Crystal & Space group & Case & Theory & Remark & Result \\
\hline
ZnBeSi$_{2}$P$_{4}$ & I-4 & temperature: 600, bands: hse06, carriers: holes, doping: 19 & phonons at Γ and the response to a field (r2SCAN) & - & low-frequency dielectric constant used as input to AMSET 10.6; effective polar optical phonon energy 58 meV \\
CaVO2 & R-3m & - & r2SCAN+U & - & shear elastic modulus 98 GPa; Young's modulus 240 GPa \\
La2MgP2 & P4/mbm & - & r2SCAN & - & average Bader volume per La atom 22.5 Å^3; average Bader volume per Mg atom 16.1 Å^3; average Bader volume per P atom 30.5 Å^3 \\
CsCl-type GaIr & Pm-3m & - & r2SCAN & - & phonon cut-off frequency ν$_{max}$ 255 1/cm; average phonon frequency ⟨ω⟩ 149 1/cm; Debye temperature from the first moment of the phonon density of states 287 K; maximum phonon gap width Δω$_{max}$ 0 1/cm; energy of zero-point lattice vibrations 27.8 meV atom⁻¹; specific heat at constant volume at 298 K 0.182 J/(g K) \\
glassy Ge–Sb–Se (9 at.% Ge, 39 at.% Sb and 52 at.% Se) & - & - & r2SCAN & a learned potential made the glass & ε$_{s}$ 25.747 \\
Zn$_{7}$S$_{5}$SeTe & R3m & - & TPSSh & - & calculated largest eigenvalue gap in the neighborhood of the Fermi level 1.049 eV; calculated HOMO-LUMO gap 1.049 eV \\
GaScTl$_{2}$Cl$_{6}$ & R-3 & - & r2SCAN+rVV10 & - & E$_{hull}$ 62 meV atom⁻¹; atomisation energy per atom 3.64 eV per atom; calculated density 4.39 g cm⁻³; ΔE$_{f}$ with SOC -1.616 eV per atom \\
Zn$_{7}$Cd$_{4}$Mg$_{4}$GeSe$_{16}$ & P-4 & - & HSEsol & - & calculated energy gap 0.73 eV \\
Ga$_{2}$ZnCu$_{4}$Sc & R-3m & - & r2SCAN & - & NN Cu–Zn separation 2.39 Å; NN Cu–Ga separation 2.44 Å; NN Sc–Cu separation 2.76 Å \\
C$_{24}$H$_{38}$N$_{4}$NiO$_{4}$P$_{2}$S$_{4}$ & P-1 & - & r2SCAN+rVV10 & - & density-of-states mass of conduction electrons 6.2 m_0; effective DOS N$_{c}$ (T = 300 K) 3.9e+20 cm⁻³; CB1–CB2 separation within the CBM spin channel 1.01 eV; separation between the spin-up and spin-down conduction band minima 0.02 eV; effective mass of a hole (m*$_{h}$) 33 m_0; valence band DOS mass 5.9 m_0 \\
VTaO$_{5}$ & Pnma & - & r2SCAN & has imaginary modes & softest phonon mode frequency (negative if unstable) -21 1/cm; phonon cut-off frequency ν$_{max}$ 1072 1/cm; maximum ω$_{LO}$(Γ) 1072 1/cm \\
SnInF$_{7}$ & P2$_{1}$/c & - & r2SCAN & - & indium electric field gradient (V$_{zz}$) -3.85 ×10²¹ V/m²; indium electric field gradient (EFG) asymmetry parameter 0.74; magnitude of the In quadrupole coupling constant 71.9 MHz; highest-frequency In NQR line 11.4 MHz; tin electric field gradient (V$_{zz}$) -2.32 ×10²¹ V/m²; tin electric field gradient (EFG) asymmetry parameter 0.56 \\